Simulation summary

Q: What does r2SCAN+U give for K3Mg2Ti2F13 in Amm2?
A: The density is 2.90 g/cm³ and the energy above competing phases is 40 meV/atom.

Task: estimate the DFT (r2SCAN) result for Co2Be3 in P-3m1 (spin polarization neglected).
Answer: density 4.92 g/cm³, cohesive energy 3.95 eV/atom and states at Fermi level 0.72 per eV per atom

Task: estimate the DFT (PBE) result for YCoC2 in Cc.
Answer: density 5.89 g/cm³, energy above competing phases -105 meV/atom, cohesive energy 6.59 eV/atom and states at Fermi level 0.35 per eV per atom

Task: estimate the DFT (r2SCAN) result for PbFCl-type NdSF.
Answer: density 6.00 g/cm³ and energy above competing phases -55 meV/atom
Measurements on it find a density of 6.06 g/cm³ (tetragonal PbFCl type, X-ray density).

Task: estimate the DFT (r2SCAN) result for Tb3Mg11Ru2 in P4/mmm.
Answer: density 4.36 g/cm³, energy above competing phases 26 meV/atom and states at Fermi level 0.42 per eV per atom

Q: What does r2SCAN+rVV10 give for Li2ZnSe2 in P2/m?
A: The density is 4.20 g/cm³, the energy above competing phases is 38 meV/atom and the cohesive energy is 3.21 eV/atom.

Task: estimate the DFT (r2SCAN) result for Nb3As2Se5 in Pm-3m.
Answer: density 7.11 g/cm³, energy above competing phases 65 meV/atom and cohesive energy 4.55 eV/atom

Q: What does DFT (r2SCAN) give for HfMn6Sn4As2 in P6/mmm?
A: The density is 7.89 g/cm³, the energy above competing phases is 108 meV/atom, the cohesive energy is 3.61 eV/atom and the states at Fermi level is 0.48 per eV per atom.

Task: estimate the r2SCAN+rVV10 result for Ba3GeO in Pm-3m.
Answer: density 5.45 g/cm³, energy above competing phases 35 meV/atom, cohesive energy 4.25 eV/atom and states at Fermi level 0.02 per eV per atom

Task: estimate the DFT (PBE) result for hexagonal lithium potassium sulphate.
Answer: density 2.27 g/cm³, energy above competing phases -11 meV/atom and cohesive energy 4.47 eV/atom
Experiment gives it a density of 2.393 g/cm³.

Q: What does DFT (r2SCAN) give for Ca3SbAs in R-3?
A: The density is 3.08 g/cm³, the energy above competing phases is 64 meV/atom and the cohesive energy is 3.57 eV/atom.

Task: estimate the DFT (r2SCAN) result for hexagonal zirconium ruthenium phosphide.
Answer: density 8.12 g/cm³, cohesive energy 6.32 eV/atom and states at Fermi level 0.751 per eV per atom